{"compound": "In₅P₂As₃", "space_group": "#44", "method": "PBEsol", "unit cell volume [Å³]": 540.7, "number of atoms in the cell": 20}